Task: estimate the r2SCAN result for the (100) surface of V9Ir (C2/m) (6.0 Å film) (remark: doubtful).
Answer: density of states within about 0.2 eV of the Fermi level 0.955 states/eV per atom, spin polarisation near the Fermi level -2.11 % and largest spin moment on one atom 1.672 μB

Task: estimate the r2SCAN result for PbZnAg2Te4 (I-42m, no. 121) (at 3 gigapascals).
Answer: density of states within about 0.2 eV of the Fermi level 0.251 states/eV per atom

Q: What does r2SCAN give for CuRu3Si2 (P4/mmm, no. 123)?
A: The density of states within about 0.2 eV of the Fermi level is 0.734 states/eV per atom, the Drude plasma energy (mean over directions) is 5.958 eV, the Drude plasma energy (in the basal plane) is 6.767 eV, the Drude plasma energy (along c) is 3.861 eV, the resistivity times mean free path, ρλ (mean over directions) is 7.827 10⁻¹⁶ Ω m² and the resistivity times mean free path, ρλ (in the basal plane) is 6.223 10⁻¹⁶ Ω m².

Task: estimate the r2SCAN+rVV10 result for NiCoAu2Ca2P4 (C222, no. 21).
Answer: density of states within about 0.2 eV of the Fermi level 0.292 states/eV per atom, spin polarisation near the Fermi level -24.87 % and largest spin moment on one atom 1.523 μB